DFT results

Compound, Symmetry, Theory, Result, measured
rhombohedral Ca₂Pt₆ZnB, R-3m, r2SCAN meta-GGA, energy above the hull (EAH) 87 meV/atom; cohesive energy per atom 5.35 eV atom⁻¹; DOS(EF) 0.32 per eV per atom; band value of the electronic specific heat coefficient 7.6 mJ/(mol K²); crystal density 12.46 g/cm³; ΔEf with SOC -0.721 eV atom⁻¹, -
tetragonal Ba₂SbO₄, I4/mmm, r2SCAN meta-GGA, energy above the hull (EAH) 115 meV/atom; cohesive energy per atom 4.93 eV atom⁻¹; DOS(EF) 0.09 per eV per atom; band value of the electronic specific heat coefficient 1.54 mJ/(mol K²); crystal density 6.34 g/cm³; ΔEf with SOC -2.359 eV atom⁻¹, -
Mg8RhIn2, Immm, r2SCAN meta-GGA, energy above the hull (EAH) 19 meV/atom; cohesive energy per atom 2.37 eV atom⁻¹; DOS(EF) 0.29 per eV per atom; band value of the electronic specific heat coefficient 7.5 mJ/(mol K²); crystal density 3.77 g/cm³, -
orthorhombic Y₃Ru₂Ge₇, Cmmm, r2SCAN meta-GGA, energy above the hull (EAH) 50 meV/atom; cohesive energy per atom 4.96 eV atom⁻¹; DOS(EF) 0.37 per eV per atom; band value of the electronic specific heat coefficient 10.4 mJ/(mol K²); crystal density 6.94 g/cm³, -
AgAl5, P-3m1, r2SCAN meta-GGA, energy above the hull (EAH) 15 meV/atom; cohesive energy per atom 3.47 eV atom⁻¹; DOS(EF) 0.36 per eV per atom; band value of the electronic specific heat coefficient 5.16 mJ/(mol K²); crystal density 4.16 g/cm³, -
trigonal Ti₃NbC₂As₂, P3m1, r2SCAN meta-GGA, energy above the hull (EAH) 11 meV/atom; cohesive energy per atom 6.14 eV atom⁻¹; DOS(EF) 0.55 per eV per atom; band value of the electronic specific heat coefficient 10.32 mJ/(mol K²); crystal density 6.30 g/cm³, -
hexagonal Hf₅FeSn₃, P6₃/mcm, r2SCAN meta-GGA, energy above the hull (EAH) 34 meV/atom; cohesive energy per atom 5.51 eV atom⁻¹; DOS(EF) 0.57 per eV per atom; band value of the electronic specific heat coefficient 12.06 mJ/(mol K²); crystal density 11.78 g/cm³; ΔEf with SOC -0.373 eV atom⁻¹, -
orthorhombic W₂CoB₂, Immm, r2SCAN meta-GGA, energy above the hull (EAH) 0.0 meV/atom; cohesive energy per atom 7.03 eV atom⁻¹; DOS(EF) 0.47 per eV per atom; band value of the electronic specific heat coefficient 5.55 mJ/(mol K²); crystal density 14.65 g/cm³; ΔEf with SOC -0.410 eV atom⁻¹, -
orthorhombic BaCo₂In₃, Cmcm, r2SCAN meta-GGA, energy above the hull (EAH) 233 meV/atom; cohesive energy per atom 3.26 eV atom⁻¹; DOS(EF) 0.57 per eV per atom; band value of the electronic specific heat coefficient 8.04 mJ/(mol K²); crystal density 7.28 g/cm³, -
LaY4P5, Immm, r2SCAN meta-GGA, energy above the hull (EAH) 21 meV/atom; cohesive energy per atom 5.57 eV atom⁻¹; DOS(EF) 0.07 per eV per atom; band value of the electronic specific heat coefficient 1.5 mJ/(mol K²); crystal density 4.50 g/cm³, -
ZrPd5Pt2, Pbam, r2SCAN meta-GGA, energy above the hull (EAH) 17 meV/atom; cohesive energy per atom 5.22 eV atom⁻¹; DOS(EF) 0.70 per eV per atom; band value of the electronic specific heat coefficient 13.12 mJ/(mol K²); crystal density 13.5 g/cm³; ΔEf with SOC -0.515 eV atom⁻¹, -
Ba3MgGa2, P21/c, r2SCAN meta-GGA, energy above the hull (EAH) 95 meV/atom; cohesive energy per atom 2.52 eV atom⁻¹; DOS(EF) 0.61 per eV per atom; band value of the electronic specific heat coefficient 8.58 mJ/(mol K²); crystal density 4.34 g/cm³, -
orthorhombic TiNiSn, Pnma, r2SCAN meta-GGA, energy above the hull (EAH) 232 meV/atom; cohesive energy per atom 4.55 eV atom⁻¹; DOS(EF) 0.69 per eV per atom; band value of the electronic specific heat coefficient 4.92 mJ/(mol K²); crystal density 7.56 g/cm³; ΔEf with SOC -0.349 eV atom⁻¹, "TiNiSn (AgAsMg type, F-43m): density = 7.14 g/cm³ (powder, X-ray density)"
Hf₂SnN MAX phase, -, r2SCAN meta-GGA, energy above the hull (EAH) 65 meV/atom; cohesive energy per atom 6.28 eV atom⁻¹; DOS(EF) 0.37 per eV per atom; band value of the electronic specific heat coefficient 3.52 mJ/(mol K²); crystal density 12.24 g/cm³; ΔEf with SOC -1.091 eV atom⁻¹, -
orthorhombic TiNbZnSn, Pmmm, r2SCAN meta-GGA, energy above the hull (EAH) 77 meV/atom; cohesive energy per atom 4.20 eV atom⁻¹; DOS(EF) 0.48 per eV per atom; band value of the electronic specific heat coefficient 4.52 mJ/(mol K²); crystal density 7.79 g/cm³; ΔEf with SOC -0.235 eV atom⁻¹, -
orthorhombic Pd₄AuGa, Cmmm, r2SCAN meta-GGA, energy above the hull (EAH) 66 meV/atom; cohesive energy per atom 4.09 eV atom⁻¹; DOS(EF) 0.36 per eV per atom; band value of the electronic specific heat coefficient 5.10 mJ/(mol K²); crystal density 12.58 g/cm³; ΔEf with SOC -0.312 eV atom⁻¹, -
tetragonal CaY₂GaO, P4/mmm, r2SCAN meta-GGA, energy above the hull (EAH) 78 meV/atom; cohesive energy per atom 4.74 eV atom⁻¹; DOS(EF) 0.37 per eV per atom; band value of the electronic specific heat coefficient 4.40 mJ/(mol K²); crystal density 4.86 g/cm³, -
orthorhombic Sc₂Mg₂Zn, Cmmm, r2SCAN meta-GGA, energy above the hull (EAH) 91 meV/atom; cohesive energy per atom 2.68 eV atom⁻¹; DOS(EF) 0.70 per eV per atom; band value of the electronic specific heat coefficient 8.30 mJ/(mol K²); crystal density 3.06 g/cm³, -
orthorhombic Sr₂LaPd, Cmcm, r2SCAN meta-GGA, energy above the hull (EAH) 87 meV/atom; cohesive energy per atom 3.24 eV atom⁻¹; DOS(EF) 0.79 per eV per atom; band value of the electronic specific heat coefficient 7.48 mJ/(mol K²); crystal density 4.61 g/cm³, -
hexagonal V₄SnC₂Se, P-6m2, r2SCAN meta-GGA, energy above the hull (EAH) 133 meV/atom; cohesive energy per atom 5.48 eV atom⁻¹; DOS(EF) 0.52 per eV per atom; band value of the electronic specific heat coefficient 9.84 mJ/(mol K²); crystal density 6.85 g/cm³; ΔEf with SOC -0.520 eV atom⁻¹, -
orthorhombic Ti₁₂Al₃Ge, Pmmm, r2SCAN meta-GGA, energy above the hull (EAH) 62 meV/atom; cohesive energy per atom 4.71 eV atom⁻¹; DOS(EF) 0.98 per eV per atom; band value of the electronic specific heat coefficient 37.1 mJ/(mol K²); crystal density 4.55 g/cm³, -
tetragonal Sc₂NbNi₉, P4/mmm, r2SCAN meta-GGA, energy above the hull (EAH) 5 meV/atom; cohesive energy per atom 5.05 eV atom⁻¹; DOS(EF) 0.34 per eV per atom; band value of the electronic specific heat coefficient 9.7 mJ/(mol K²); crystal density 8.04 g/cm³, -
tetragonal Zr₂Ni₃RhSi₄, P-4m2, r2SCAN meta-GGA, energy above the hull (EAH) 10 meV/atom; cohesive energy per atom 5.83 eV atom⁻¹; DOS(EF) 0.26 per eV per atom; band value of the electronic specific heat coefficient 6.2 mJ/(mol K²); crystal density 6.85 g/cm³, -
Ru5Al4Si, P4/mmm, r2SCAN meta-GGA, energy above the hull (EAH) 13 meV/atom; cohesive energy per atom 5.78 eV atom⁻¹; DOS(EF) 0.66 per eV per atom; band value of the electronic specific heat coefficient 15.5 mJ/(mol K²); crystal density 8.17 g/cm³, -